Computed values

Crystal; Symmetry; Theory; Unit cell volume (Z = 4) [Å³]; Volume per atom [Å³]
orthorhombic europium(III) fluoride; Cmcm, orthorhombic; r2SCAN; 203.4; 12.71